{"compound": "cubic Pb2AlTaO6", "space_group": "Fm-3m, No. 225", "method": "MS2", "orientationally averaged effective hole mass (harmonic average) [m₀]": 0.424}
{"compound": "monoclinic Sc2AlNbO7", "space_group": "C2/m, No. 12", "system": "C2/m atomic arrangement with 100% mixed pairs", "method": "DFT-PBEsol", "remark": "doubtful", "orientationally averaged effective hole mass (harmonic average) [m₀]": 4.064}
{"compound": "monoclinic LHO (La2Hf2O7)", "space_group": "P21, No. 4", "method": "hybrid DFT (HSE06)", "remark": "doubtful", "orientationally averaged effective hole mass (harmonic average) [m₀]": 3.078}
{"compound": "triclinic C10H8ClN3", "space_group": "P-1, No. 2", "method": "mBEEF", "remark": "doubtful", "orientationally averaged effective hole mass (harmonic average) [m₀]": 4.486}
{"compound": "tetragonal Cs2PbCl2At2", "space_group": "I4/mmm, No. 139", "method": "mBEEF", "orientationally averaged effective hole mass (harmonic average) [m₀]": 1.018}
{"compound": "LiIrTe2", "space_group": "P63/mmc", "method": "SCAN", "remark": "doubtful", "orientationally averaged effective hole mass (harmonic average) [m₀]": 0.481}
{"compound": "tetragonal ordered Si0.5Ge0.5O2", "space_group": "I-4, No. 82", "system": "+1.8% shear, axes [100] and [001]", "method": "GLLB-SC", "remark": "doubtful", "orientationally averaged effective hole mass (harmonic average) [m₀]": 5.835}
{"compound": "monoclinic Y6ScInN8", "space_group": "P2/m, No. 10", "method": "DFT-PBEsol", "orientationally averaged effective hole mass (harmonic average) [m₀]": 0.433}
{"compound": "MgHg2Be3S6", "space_group": "Cm", "method": "DFT (r2SCAN)", "orientationally averaged effective hole mass (harmonic average) [m₀]": 0.725, "ω_max(Γ) of the simulation cell [1/cm]": 597.9}
{"compound": "monoclinic Cs2NaLiZn2O4", "space_group": "Cm, No. 8", "method": "AM05", "remark": "doubtful", "orientationally averaged effective hole mass (harmonic average) [m₀]": 1.557}
{"compound": "monoclinic YScO4", "space_group": "Cm, No. 8", "method": "hybrid DFT (HSE06)", "remark": "doubtful", "orientationally averaged effective hole mass (harmonic average) [m₀]": 1.837}
{"compound": "Ba2AsPS6", "space_group": "R3", "method": "mBEEF", "orientationally averaged effective hole mass (harmonic average) [m₀]": 0.881}
{"compound": "tetragonal SbAsO4", "space_group": "I41md, No. 109", "method": "BLYP+U", "remark": "doubtful", "orientationally averaged effective hole mass (harmonic average) [m₀]": 0.946}
{"compound": "tetragonal Cs2TeCl4IBr", "space_group": "I4mm, No. 107", "method": "mBEEF", "orientationally averaged effective hole mass (harmonic average) [m₀]": 1.619}
{"compound": "pyrochlore Sc2Si2O7", "space_group": "Fd-3m", "method": "vdW-DF", "orientationally averaged effective hole mass (harmonic average) [m₀]": 1.479}
{"compound": "ScGe2SbSe2S3", "space_group": "Cm", "method": "DFT-PBEsol", "orientationally averaged effective hole mass (harmonic average) [m₀]": 0.174, "ω_max(Γ) of the simulation cell [1/cm]": 282.1}